Within r2SCAN, Li₈Ca intermetallic in I4/mmm, tetragonal is found to have a volume of the unit cell (18 atoms) of 427.9 Å³.